Q: What does PBE give for Mn6Co7Al16 (#225) (remark: another spin order may be lower)?
A: The total magnetic moment is 13.77 μB per formula unit.

Q: What does r2SCAN+rVV10 give for tin diselenide (SnSe2) (#166)?
A: The total magnetic moment is 0.00 μB per formula unit.

Q: What does PBE+D3 give for CeWO4Cl (#7)?
A: The total magnetic moment is 0.96 μB per formula unit.

Q: What does r²SCAN give for iridium trioxide (IrO3) (#167)?
A: The total magnetic moment is 0.00 μB per formula unit.